Task: estimate the PBEsol result for φ-In₂Ag.
Answer: lowest optical phonon at the zone centre (negative if imaginary) 51.72 cm⁻¹

Q: What does r2SCAN give for Ru₂VP in Cmcm, #63?
A: The field gradient Vzz (V) is -0.55 ×10²¹ V/m², the field gradient's asymmetry (V) is 0.37, the quadrupole coupling size (V) is 0.688 MHz, the highest NQR line (V) is 0.145 MHz, the field gradient Vzz (Ru) is 4.69 ×10²¹ V/m² and the field gradient's asymmetry (Ru) is 0.45.

Task: estimate the r2SCAN+rVV10 result for MnPt3O8 in R-3m (at 300 K).
Answer: frequency below which heat is carried in 100 nm grains (50%) 114 cm-1 and frequency below which heat is carried in 100 nm grains (90%) 226 cm-1

Task: estimate the r2SCAN+rVV10 with HSE06 band edges result for a V_F center in SbOF₃ in P1̄, #2 (on the 2i (0.4, 0.13, 0.27) site).
Answer: transition level above valence band (+1/0) 2.98 eV, transition level below conduction band (+1/0) 1.91 eV, transition level above valence band (0/-1) 3.21 eV and transition level below conduction band (0/-1) 1.69 eV

Q: What does r2SCAN give for AlFe₃Y₂ in R3̄m, #166 (remark: metallic, and in good metals electrons carry most of the heat)?
A: The bulk over shear modulus is 1.52, the longitudinal sound speed is 5.20 km/s, the transverse sound speed is 3.08 km/s, the mean sound speed is 3.41 km/s, the Debye temperature is 391 K and the minimum lattice thermal conductivity is 0.94 W/(m K).

Q: What does r2SCAN with HSE06 band edges give for Mo on As's site in Cu3AsS4 in Pmn21 (in the growth that favours it most) (remark: further charges may be stable)?
A: The formation energy with Fermi level in mid gap is 0.56 eV.

Q: What does r2SCAN+rVV10 give for TiF₄ in P1̄, #2?
A: The gap slope with pressure is -23.9 meV/GPa, the theoretical gap slope with log volume is 0.43 eV, the theoretical least direct gap slope with log volume is 0.56 eV and the hydrostatic bulk modulus is 17.9 GPa.

Task: estimate the r2SCAN+rVV10 result for fcc Co (100) grown on rhombohedral SrZrN₂ (101̄4) (remark: this method failed a lab check: work of separation).
Answer: work of separation 1.49 J/m²

Task: estimate the r2SCAN result for Hg₅Cd₃S₆Se₂ in P3m1, #156.
Answer: lowest optical phonon at the zone centre (negative if imaginary) 13.63 cm⁻¹

Q: What does HSE06+D3(BJ) give for PtTaSe₃Te in Cm, #8 (-2.4% (100) biaxial strain)?
A: The volume is 21 Å³/atom.

Task: estimate the r2SCAN result for Ga₂Au₄FeMn in P4/mmm, #123.
Answer: magnetic moment 1.0 μB/atom

Q: What does r2SCAN give for La2Ta3O8S2 in Pnnm?
A: The formation energy is -3.1 eV/atom.

Q: What does r2SCAN+rVV10 give for BiSiTe3 in P-31m?
A: The density is 6.09 g/cm³, the energy above competing phases is -37 meV/atom and the cohesive energy is 3.17 eV/atom.

Task: estimate the r2SCAN+U result for W₂ZnBa₃O₉ in C2, #5.
Answer: formation energy -2.6 eV/atom

Q: What does r2SCAN+rVV10 give for Ag(001) on Mo-ended Mo2B(001) (CuAl2 structure)?
A: The work of separation is 2.94 J/m², the work of adhesion (at most twice the metal's surface energy) is 2.59 J/m², the contact angle is 0 degrees and the spacing is 2.23 Å.

Q: What does r2SCAN+rVV10 give for Fddd BaAu2P4(001) on I-42m Cu2HgGeS4(001)?
A: The shortest distance across is 2.24 Å.